crystal, symmetry, method, remark, result
rhombohedral MgSnTe2, #166, PBEsol, -, "unit cell volume (hexagonal axes, Z = 6) 686.0 Å³"
trigonal Zn4S3Se, #156, r2SCAN, -, unit cell volume 162.8 Å³; number of formula units Z 1
NiPdSi, P4/nmm, r2SCAN, -, unit cell volume (Z = 2) 75.42 Å³
rhombohedral La4Mg3Sn, #166, r2SCAN, -, "unit cell volume (hexagonal axes, Z = 3) 750.5 Å³; volume per atom 31.27 Å³"
cubic ordered YSe0.25S0.75, #221, LDA, -, unit cell volume (8 atoms) 164.7 Å³
rhombohedral Rb4MgF6, #167, r²SCAN+rVV10, -, unit cell volume (hexagonal axes) 1208 Å³; number of formula units Z 6; volume per atom 18.30 Å³
cubic BaTiO3, -, PBEsol, -, unit cell volume 62.57 Å³; number of atoms in the cell 5
tetragonal CsKTe, #129, PET-OMAD-S+D3(BJ) (machine-learned potential), -, unit cell volume 252.8 Å³; number of formula units Z 2; volume per atom 42.13 Å³
monoclinic SrFe2SiO5, #14, r²SCAN+U, -, unit cell volume (Z = 8) 987.8 Å³
orthorhombic Zr6Co5Ni, #71, r2SCAN, -, unit cell volume (24 atoms) 396.5 Å³; volume per atom 16.52 Å³
monoclinic MnPtSeS3, #6, SCAN+rVV10, not the ground state, unit cell volume 116.4 Å³; number of atoms in the cell 6
orthorhombic HgMgSeTe, #25, r2SCAN, -, unit cell volume (4 atoms) 124.4 Å³; volume per atom 31.10 Å³
tetragonal Ti2MnFeNi2Al2, #115, MACE-MPA-0 (machine-learned potential), -, unit cell volume 99.30 Å³; number of formula units Z 1
B20 CoSi, -, HSE06, -, unit cell volume 82.98 Å³; number of atoms in the cell 8; volume per atom 10.37 Å³
Ag2CuAsS4, Pmn21, r2SCAN, -, unit cell volume (16 atoms) 334.4 Å³
cubic Mn2FeH6, #225, r2SCAN, -, unit cell volume (36 atoms) 245.5 Å³
orthorhombic CdPbAs2, #38, PET-OMAD-S (machine-learned potential), -, unit cell volume (32 atoms) 946.6 Å³; volume per atom 29.58 Å³
tetragonal NbVCu2Ge4, #99, r2SCAN, -, unit cell volume 116.3 Å³; number of atoms in the cell 8
orthorhombic Sr2RhIrIn4, #38, r2SCAN, -, unit cell volume 386.9 Å³; number of atoms in the cell 16; volume per atom 24.18 Å³
tetragonal Zn2GaPN4, #82, r²SCANh, -, unit cell volume 168.5 Å³; number of atoms in the cell 16; volume per atom 10.53 Å³
Cd5OTe4, I-4m2, r2SCAN, -, unit cell volume (Z = 2) 600.4 Å³; volume per atom 30.02 Å³
cubic InRhPdZn, #216, PET-OMAD-S (machine-learned potential), -, unit cell volume (16 atoms) 240.4 Å³
CaNi4O8, R-3m, HSE06, -, unit cell volume (hexagonal axes) 462.3 Å³; number of formula units Z 3; volume per atom 11.85 Å³
trigonal HfCo2ZnGe2, #164, PBEsol, -, unit cell volume (Z = 1) 82.80 Å³